First-principles data

According to DFT (r2SCAN), La2Ir4AuGe3 (No. 115) has a hull distance of 81 meV/atom, a cohesive energy (E_coh) of 5.87 eV atom⁻¹, a total density of states (TDOS) at EF of 0.48 per eV per atom, a Sommerfeld constant without mass enhancement of 11.4 mJ/(mol K²), a density ρ of 12.68 g/cm^3 and a formation energy with SOC of -0.713 eV atom⁻¹.
According to DFT (r2SCAN), La2Pd3P (Fmmm) has a hull distance of 83 meV/atom, a cohesive energy (E_coh) of 5.00 eV atom⁻¹, a total density of states (TDOS) at EF of 0.33 per eV per atom, a Sommerfeld constant without mass enhancement of 4.62 mJ/(mol K²) and a density ρ of 7.91 g/cm^3.